formula & space group & method & result \\
\hline
Ca₃MgF₈ & #221 & DFT-PBE & unit cell volume (12 atoms) 156.8 Å³ \\
Pd2CuSn & I4/mmm & DFT-r2SCAN & unit cell volume (8 atoms) 123.0 Å³; volume per atom 15.38 Å³ \\
BiVO₄ & #160 & DFT-r2SCAN & unit cell volume (hexagonal axes) 277.7 Å³; number of atoms in the cell 18 \\
Na₂BaPbCl₆ & #146 & r2SCAN+rVV10 & unit cell volume (hexagonal axes) 847.5 Å³; number of formula units Z 3; volume per atom 28.25 Å³ \\
zinc-blende AlAs & #216 & RPBE+D3 & unit cell volume (Z = 4) 185.8 Å³ \\
TaW₂Mo₃Co₇ & #160 & PET-OMat-S (machine-learned potential) & unit cell volume (hexagonal axes, Z = 3) 502.8 Å³ \\
MgAuZn₃ & #11 & DFT-r2SCAN & unit cell volume 165.8 Å³; number of atoms in the cell 10 \\
CsBiSe2 & R3m & DFT-r2SCAN & unit cell volume (hexagonal axes, Z = 3) 411.8 Å³ \\
SrLa3MgAlO8 & Amm2 & DFT-HSE06 & unit cell volume 365.7 Å³; number of formula units Z 2 \\
Ba2Ag2S2Se & C2/m & DFT-HSE06 & unit cell volume (Z = 2) 406.6 Å³ \\
LiCdInTe2Se & Cm & PET-OMAD-S (machine-learned potential) & unit cell volume 366.3 Å³; number of atoms in the cell 12; volume per atom 30.53 Å³ \\
Hf3N & R-3c & DFT-r2SCAN & unit cell volume (hexagonal axes, Z = 6) 415.0 Å³ \\
InAlO₃ & #194 & MACE-MPA-0 (machine-learned potential) & unit cell volume 112.3 Å³; number of atoms in the cell 10; volume per atom 11.23 Å³ \\
K₂CN₂ & #12 & PBE0 & unit cell volume (10 atoms) 182.2 Å³; volume per atom 18.22 Å³ \\
Ag₄Sn & #166 & BEEF-vdW & unit cell volume (hexagonal axes) 306.5 Å³; number of formula units Z 3 \\
RhAuBi2 & P-3m1 & DFT-r2SCAN & unit cell volume 93.80 Å³; number of atoms in the cell 4 \\